DFT results

When C12H12O2S in P1 is calculated with r2SCAN+rVV10, the number of electrons in occupied 3p states per S atom is 4.0 and the barycentre of the filled part of the S 3p band referenced to the valence band edge Ev is -2.10 eV.
We ran DFT (r2SCAN) on tetragonal LaMgPt₂Ga in I4̄m2 and found that its electric field gradient (EFG) Vzz at lanthanum nuclei is 12.1 ×10²¹ V/m², its EFG asymmetry (La) is 0.00, its La quadrupolar coupling magnitude is 60.0 MHz, its position of the highest-frequency peak in the lanthanum NQR spectrum is 12.9 MHz, its electric field gradient (EFG) Vzz at magnesium nuclei is -0.12 ×10²¹ V/m² and its EFG asymmetry (Mg) is 0.00.
When tetragonal Yb₂CdGe₂ in P4/mbm is calculated with DFT (r2SCAN), the number of electrons in occupied 4s states per Ge atom is 1.3, the normalized first moment of the occupied Ge 4s projected density of states about EF is -8.56 eV, the number of electrons in occupied 4p states per Ge atom is 3.0 and the normalized first moment of the occupied Ge 4p projected density of states about EF is -2.52 eV.
We ran r2SCAN+rVV10 on rhombohedral Pb₄SnTe₅(101̄4) in R3̄m and found that its γ_surf is 0.41 J m-2.
When mobile holes (h⁺) in monoclinic Y₂GeO₅ in C2/c is calculated with r2SCAN + SOC, the S (600 K, doping 1e+18 cm⁻³) is 741 μV K⁻¹, the S (600 K, doping 1e+19 cm⁻³) is 543 μV K⁻¹, the S (600 K, doping 1e+20 cm⁻³) is 344 μV K⁻¹ and the S (600 K, doping 1e+21 cm⁻³) is 137 μV K⁻¹.
When silicon-site vanadium in α-Si₃N₄ in P31c (Wyckoff position 6c at (0.08, 0.51, 0), growth conditions giving the defect its lowest formation energy) is calculated with r2SCAN with HSE06 band edges, the energy of formation for net charge +1 with the electron chemical potential at the VBM is -0.04 eV, the energy of formation for net charge 0 with the electron chemical potential at the VBM is 1.77 eV, the energy of formation for net charge -1 with the electron chemical potential at the VBM is 4.83 eV, the energy of formation for net charge -2 with the electron chemical potential at the VBM is 10.57 eV and the energy of formation for net charge -3 with the electron chemical potential at the VBM is 16.84 eV.
When chalcopyrite CuInS₂ is calculated with GW (G0W0 from r2SCAN), the quasiparticle weight at the valence band maximum is 0.65 and the quasiparticle renormalization factor Z at the CBM is 0.72.
When cubic Ba₂NbWO₆ in Fm3̄m is calculated with r2SCAN+U, the average partial charge on barium by Bader partitioning is 1.58 e, the average partial charge on niobium by Bader partitioning is 2.76 e, the average partial charge on tungsten by Bader partitioning is 2.13 e and the average partial charge on oxygen by Bader partitioning is -1.34 e.
We ran DFT (r2SCAN) on tetragonal Nb₂Ru₅GaSi₂ in P4/mbm and found that its Ga quadrupolar coupling magnitude is 11.8 MHz, its position of the highest-frequency peak in the gallium NQR spectrum is 5.89 MHz, its electric field gradient (EFG) Vzz at silicon nuclei is 0.78 ×10²¹ V/m² and its EFG asymmetry (Si) is 0.58.
When tetragonal La₂BiN(001) in P4/nmm (La-terminated, with Bi beneath) is calculated with r2SCAN+rVV10, the mean of the two principal surface stresses (tension positive) is 0.5 N/m.
When rhombohedral Fr₃AuS₂ in R3̄c is calculated with r2SCAN+rVV10, the electron effective mass in the ab plane is 0.56 mₑ and the electron effective mass along c is 0.30 mₑ.
We ran DFT (r2SCAN) on hexagonal Ca₂ZnGa₃ in P6̄m2 and found that its formation energy per atom is -0.51 eV/atom.